Computed values

1. AgMn3Cl8 in C2/m, #12: r2SCAN+U+rVV10 layer thickness between outermost nuclei 2.85 Å, layer strain when freed -0.2 %, layer spacing in the crystal 5.77 Å, shortest contact between layers 3.60 Å
2. Zr3TiS8 in R-3m, #166: r2SCAN+rVV10 layer thickness between outermost nuclei 2.93 Å, layer strain when freed 0.0 %, layer spacing in the crystal 5.97 Å, shortest contact between layers 3.69 Å
3. AuGaI2Br2 in P1, #1: r2SCAN+rVV10 layer thickness between outermost nuclei 3.56 Å, layer spacing in the crystal 5.41 Å, shortest contact between layers 3.44 Å
4. Nb2SiS10 in P21212, #18: r2SCAN+rVV10 layer thickness between outermost nuclei 8.35 Å, layer spacing in the crystal 7.05 Å, shortest contact between layers 3.21 Å
5. C10H6CdN12 in I41/amd: r2SCAN+rVV10 layer thickness between outermost nuclei 10.07 Å, layer strain when freed 0.0 %, layer spacing in the crystal 8.14 Å, shortest contact between layers 2.56 Å
6. CuMnP2S6 in C2, #5: r2SCAN+rVV10 layer thickness between outermost nuclei 3.39 Å, layer spacing in the crystal 6.45 Å, shortest contact between layers 3.67 Å
7. Cu3(SeO3)2Cl2 in C2/m, #12: r2SCAN+rVV10 layer thickness between outermost nuclei 5.42 Å, layer spacing in the crystal 7.06 Å, shortest contact between layers 3.34 Å
8. InP2S6 in R3, #146: r2SCAN+rVV10 layer thickness between outermost nuclei 3.36 Å, layer strain when freed 0.0 %, layer spacing in the crystal 6.50 Å, shortest contact between layers 3.72 Å